Calculated properties

| formula | space group | method | remark | net moment per formula unit [μB] |
|---|---|---|---|---|
| Ba7SnNb4V4O24 | C2, #5 | HSE06 | - | 0.00 |
| Na2NiP2 | Cmcm, #63 | r2SCAN | - | 0.00 |
| AuGa | Pnma, #62 | PBEsol | - | 0.00 |
| MgNbFe4 | F-43m, #216 | r2SCAN | - | 7.13 |
| Ge2VBiS5 | P3m1, #156 | r²SCAN+rVV10 | another spin order may be lower | 2.00 |
| Cs4SiTe4 | P-43m, #215 | r²SCAN+rVV10 | - | 0.00 |
| K2CoI4 | P-42_1c, #114 | r2SCAN | - | 3.00 |
| KAgO2 | Pmmm, #47 | r²SCAN+rVV10 | - | 0.00 |
| Ba4MnRh4Cu | P2/m, #10 | r²SCAN+rVV10 | - | 0.56 |
| As2Te2Se | Cm | r²SCAN+D4 | - | 0.00 |
| CrF3 | I4_132, #214 | r²SCAN+U+rVV10 | - | 3.0 |
| Au8SbO4(AsO4)7 | C2 | r2SCAN | - | 0.00 |